Calculated properties

- Ca2MnCrO6 (space group P-1): r2SCAN+U bulk over shear modulus 1.88, longitudinal sound speed 8.58 km/s, transverse sound speed 4.79 km/s, mean sound speed 5.34 km/s, Debye temperature 728 K, minimum lattice thermal conductivity 2.1 W/(m K)
- Tm on InGaAs2(110): r2SCAN meta-GGA interface energy -3.46 J/m²
- intermetallic Sc5HfZn6 (space group Cmmm, No. 65): r2SCAN meta-GGA volume 18.3 Å³ per atom
- calcium magnesium orthosilicate olivine, n-type conduction: HSE06 with spin–orbit coupling Seebeck coefficient at 300 K (doping 1e+18 per cm³) -393 μV/K, Seebeck coefficient at 300 K (doping 1e+19 per cm³) -203 μV/K, Seebeck coefficient at 300 K (doping 1e+20 per cm³) -63 μV/K
- LiCa2NSe (space group P4/mmm, No. 123): r2SCAN meta-GGA hole mass (in the ab plane) 0.51 m_e, hole mass (along c) 8.0 m_e
- Pt2SnS6 (platinum tin sulfide) (space group C2/m, No. 12), T = 600 K: r2SCAN+rVV10 median speed (heat carriers along the best direction) 2.8 km/s, median lifetime (heat carriers along the best direction) 19 ps
- Y4Ni3MnO12 (yttrium nickel manganese oxide) (space group P-1, No. 2): r2SCAN+U elastic constant (C24) -1.5 GPa, elastic constant (C25) -5.7 GPa, elastic constant (C26) 0.0 GPa, elastic constant (C34) -0.9 GPa, elastic constant (C35) 9.8 GPa, elastic constant (C36) 0.0 GPa
- MgVO2 (magnesium vanadium oxide) (space group R-3m, No. 166): r2SCAN+U calculated least direct gap 2.68 eV